Computed values

According to a learned potential, Reuss's bound at 300 K, on a structure that the potential relaxed and DFT didn't, Ba3TbHg3Tl (space group P4mm) has a Reuss bulk modulus at 300 K by a learned potential of 35.3 GPa.

According to r²SCAN+rVV10, tolovkite (IrSbS) has a net magnetic moment of 0.0 μB/atom.